Within GGA-PBEsol, AuInTe4 (space group C2/m, monoclinic) (ε_biax = -3% in the (001) plane) (remark: doubtful) is found to have a unit-cell edge length c of 7.276 Å, a crystal density of 8.428 g/cm^3, a distance from indium to the closest atom in its first coordination shell of 2.888 Å, a longest In–neighbour distance in the first coordination sphere of 3.014 Å and a strain perpendicular to the (001) plane of 4.347 %. Within r2SCAN+D3(BJ), NbVI6 (space group P-31m, trigonal) (uniaxial strain ∥ [11-20]: +1.5%) is found to have a unit-cell edge length c of 6.511 Å, a crystal density of 5.158 g/cm^3, an average nearest-neighbor distance of 2.801 Å, a distance from niobium to the closest atom in its first coordination shell of 2.799 Å, a longest Nb–neighbour distance in the first coordination sphere of 2.802 Å and an average strain perpendicular to the loading direction of -0.211 %. In6GaN7 (space group R3, rhombohedral) (uniaxial strain ∥ [1-100]: +1.2%) was studied in r²SCAN, where its unit-cell edge length c equals 8.526 Å, its crystal density equals 6.755 g/cm^3, its average nearest-neighbor distance equals 2.092 Å, its distance from gallium to the closest atom in its first coordination shell equals 1.974 Å, its longest Ga–neighbour distance in the first coordination sphere equals 1.983 Å and its average strain perpendicular to the loading direction equals -0.372 %. Within GGA-PBEsol, Sc2RuPt (space group P4/mmm) (+3% biaxial strain in the (100) plane) is found to have a unit-cell edge length c of 6.487 Å, a crystal density of 9.352 g/cm^3, an average nearest-neighbor distance of 2.796 Å, a distance from scandium to the closest atom in its first coordination shell of 2.778 Å, a longest Sc–neighbour distance in the first coordination sphere of 3.372 Å and a strain perpendicular to the (100) plane of -1.899 %. Mg2CdO3 (space group P-3m1, trigonal) (ε_biax = -1.6% in the (10-10) plane) was studied in r²SCAN, where its unit-cell edge length c equals 7.588 Å, its crystal density equals 5.604 g/cm^3, its average nearest-neighbor distance equals 2.129 Å, its distance from cadmium to the closest atom in its first coordination shell equals 2.311 Å, its longest Cd–neighbour distance in the first coordination sphere equals 2.327 Å and its strain perpendicular to the (10-10) plane equals 1.102 %. Within r²SCAN, LaCoNiP2 (space group I-4m2) (-1% biaxial strain in the (001) plane) (remark: doubtful: two programs disagree under PBEsol) is found to have a unit-cell edge length c of 11.28 Å. AgGaCl3Br (space group P1, triclinic) was studied in HSE, where its unit-cell edge length c equals 6.735 Å, its crystal density equals 2.995 g/cm^3, its average nearest-neighbor distance equals 2.292 Å, its distance from chlorine to the closest atom in its first coordination shell equals 2.192 Å and its longest Cl–neighbour distance in the first coordination sphere equals 2.196 Å. Within r²SCAN, GaBP2 (space group R3m, rhombohedral) (ε_biax = +1% in the (10-10) plane) is found to have a unit-cell edge length c of 17.79 Å, a crystal density of 3.683 g/cm^3, an average nearest-neighbor distance of 2.082 Å, a distance from gallium to the closest atom in its first coordination shell of 2.258 Å, a longest Ga–neighbour distance in the first coordination sphere of 2.360 Å and a strain perpendicular to the (10-10) plane of -0.460 %. Within HSE06+D3, Pt3NiS8 (space group R-3m) (+0.8% biaxial strain in the (10-10) plane) is found to have a unit-cell edge length c of 16.76 Å, a crystal density of 6.412 g/cm^3, an average nearest-neighbor distance of 2.305 Å, a distance from sulfur to the closest atom in its first coordination shell of 2.264 Å, a longest S–neighbour distance in the first coordination sphere of 2.369 Å and a strain perpendicular to the (10-10) plane of -0.279 %. A Cu atom occupying an As lattice site (Cu_{As}) in rhombohedral arsenic(III) telluride (substituted fraction x = 1/14) was studied in r2SCAN+rVV10 (remark: doubtful), where its unit-cell edge length c equals 29.64 Å. Within GGA-PBEsol, Ba4RhAs (space group P-1, triclinic) (remark: doubtful) is found to have a unit-cell edge length c of 8.055 Å. NiAs-type niobium(II) sulfide (ε_biax = -3% in the (10-10) plane) was studied in r²SCAN, where its unit-cell edge length c equals 6.429 Å, its crystal density equals 6.841 g/cm^3, its average nearest-neighbor distance equals 2.492 Å, its distance from niobium to the closest atom in its first coordination shell equals 2.492 Å, its longest Nb–neighbour distance in the first coordination sphere equals 2.501 Å and its strain perpendicular to the (10-10) plane equals 3.267 %. In the lab, unstrained NbS (NiAs type, P63/mmc) shows a = 3.32, c = 6.46 Å (298 K).